Computed values

Crystal  Symmetry  Functional  Unit cell volume [Å³]  Number of formula units Z  Volume per atom [Å³]
Mo5S6Se4  Cm  r2SCAN+D3(BJ)  568.4  2  18.95